DFT results

1. spinel Ni2GeO4: DFT (PBE) unit-cell volume (Z = 8) 574.6 Å³